DFT results

[DFT (LDA)] YFe2Ga2C [P4/mmm]: C33 = 279.5 GPa, C44 = 109.8 GPa, polycrystalline Poisson's ratio ν (Hill average) = 0.232, polycrystalline P-wave velocity = 6.775 km/s, transverse elastic wave velocity in the polycrystal = 4.002 km/s, Debye characteristic temperature from elastic data = 562.7 K
[DFT-PBEsol] RhCo3Al4 [P4/mmm]: C33 = 329.3 GPa, C44 = 142.4 GPa, polycrystalline Poisson's ratio ν (Hill average) = 0.257, polycrystalline P-wave velocity = 7.168 km/s, transverse elastic wave velocity in the polycrystal = 4.102 km/s, Debye characteristic temperature from elastic data = 596.9 K